{"formula": "Si: the Si(001) surface with 1 Al, 2 O and 1 H added, structure 7d2d88", "xc": "r²SCAN", "energy from the start [eV]": -1.40}